crystal, space group, functional, density of states within about 0.2 eV of the Fermi energy [states/eV per atom]
ordered Hf₀.₂₅Ti₀.₇₅N, Pmmm, HSE06, 0.292
Ti₃W₂Al, P4/mmm, LDA, 0.959